Task: estimate the r²SCAN+rVV10 result for Fm-3m Ag(100) on F-43m HfPdSn(110), fit 2 (remark: this method failed a lab check: work of separation).
Answer: W_sep 2.33 J/m2

Q: What does r²SCAN+rVV10 give for C2/m Ni3Sn4(100)/Cmc2_1 Si2N2O(110) (remark: this method failed a lab check: work of separation)?
A: The W_sep is 1.69 J/m2.

Q: What does r²SCAN+rVV10 give for P6_3/mmc Dy(0001)/Fddd TiSi2(001)?
A: The W_sep is 3.06 J/m2, the shortest distance across the interface is 2.70 Å and the CPD is -0.257 eV.

Q: What does r²SCAN+rVV10 give for Fm-3m LiBr(100)/Fd-3m Si(100)?
A: The W_sep is 0.406 J/m2, the shortest distance across the interface is 2.90 Å and the interfacial dipole is -0.170 eV.

Q: What does r²SCAN+rVV10 give for R-3m PtCoO2(0001) on P-3m1 Ge2Sb2Te5(0001), fit 2 (remark: this method failed a lab check: work of separation)?
A: The W_sep is 2.66 J/m2.

Task: estimate the r²SCAN+rVV10 result for P42/mnm TaO2(110) on F-43m InP(110) (remark: this method failed a lab check: work of separation).
Answer: W_sep 0.89 J/m2

Task: estimate the r²SCAN+rVV10 result for CuPd(110) bonded to ZnGa2O4(001) (spinel type) (remark: this method failed a lab check: a work of adhesion's change between two substrates).
Answer: W_sep 1.36 J/m2, W_ad (capped at 2γ_metal) 1.36 J/m2 and contact angle 108 degrees

Task: estimate the r²SCAN+rVV10 result for Pmn2_1 Cu2MgSiSe4(110)/Pmc2_1 AlInN2(010) [wurtzite (10-10)].
Answer: W_sep 0.86 J/m2, shortest distance across the interface 1.87 Å and interfacial dipole 0.14 eV

Q: What does r²SCAN+rVV10 give for P6_3/mmc Ru(0001)/P-3m1 Ta2C(0001)?
A: The W_sep is 6.15 J/m2, the shortest distance across the interface is 2.52 Å and the CPD is 0.105 eV.

Task: estimate the r²SCAN+rVV10 result for F-43m BeS(110) on P3221 SiO2(01-11).
Answer: W_sep 0.601 J/m2, shortest distance across the interface 1.50 Å and interfacial dipole -0.395 eV

Q: What does r²SCAN+rVV10 give for I4_1/amd Sn(110)/P6_3/mmc Ru(10-11)?
A: The W_sep is 3.36 J/m2, the shortest distance across the interface is 2.58 Å and the CPD is -0.473 eV.

Task: estimate the r²SCAN+rVV10 result for P2_12_12_1 GeF2(100)/Pnma NaMgF3(010).
Answer: W_sep 0.369 J/m2, shortest distance across the interface 1.99 Å and interfacial dipole 0.178 eV

Q: What does r²SCAN+rVV10 give for I41/amd TiO2(112) on Pmc21 AlGaN2(100) [wurtzite (11-20)]?
A: The W_sep is 2.88 J/m2, the shortest distance across the interface is 1.75 Å and the interfacial dipole is 1.10 eV.

Task: estimate the r²SCAN+rVV10 result for Fm-3m Li2O(111)/4H SiC(0001)B, coincidence cell 3.
Answer: W_sep 2.27 J/m2, shortest distance across the interface 1.65 Å and interfacial dipole -3.07 eV

Task: estimate the r²SCAN+rVV10 result for P6_3/mmc Hf(10-11)/F-43m SiC(110) (remark: this method failed a lab check: work of separation).
Answer: W_sep 4.37 J/m2

Q: What does r²SCAN+rVV10 give for F-43m AlAs(110) on F-43m InP(110)?
A: The W_sep is 1.85 J/m2, the shortest distance across the interface is 2.37 Å and the interfacial dipole is 0.0896 eV.

Task: estimate the r²SCAN+rVV10 result for CuZn(110) bonded to Ca-ended CaZrO3(010) (orthorhombic perovskite type) (remark: this method failed a lab check: a work of adhesion's change between two substrates).
Answer: W_sep 0.970 J/m2

Q: What does r²SCAN+rVV10 give for I-42m Cu2WS4(001) on F-43m ZnSe(100)?
A: The W_sep is 0.413 J/m2, the shortest distance across the interface is 2.83 Å and the interfacial dipole is -0.940 eV.

Task: estimate the r²SCAN+rVV10 result for P-3m1 MgI2(0001)/P4_2/mnm SnO2(100), coincidence cell 2.
Answer: W_sep 0.201 J/m2, shortest distance across the interface 3.21 Å and interfacial dipole -0.286 eV

Task: estimate the r²SCAN+rVV10 result for Ti(0001) on NaCl(001) (rock salt structure) (remark: this method failed a lab check: a work of adhesion's change between two substrates).
Answer: W_sep 0.630 J/m2, W_ad (capped at 2γ_metal) 0.633 J/m2 and contact angle 137 degrees

Task: estimate the r²SCAN+rVV10 result for Fm-3m Al(111)/R-3m KPrTe2(10-14) (remark: this method failed a lab check: work of separation).
Answer: W_sep 0.588 J/m2

Task: estimate the r²SCAN+rVV10 result for I-43d Bi4Ge3O12(100)/F-43m GaN(100).
Answer: W_sep 2.99 J/m2 and shortest distance across the interface 1.81 Å

Q: What does r²SCAN+rVV10 give for P4/mbm YB4(110)/P4/nmm SrTiN2(001) (remark: this method failed a lab check: work of separation)?
A: The W_sep is 2.12 J/m2.

Task: estimate the r²SCAN+rVV10 result for Fm-3m Co2FeGa(110)/F-43m BP(110) (remark: this method failed a lab check: work of separation).
Answer: W_sep 2.64 J/m2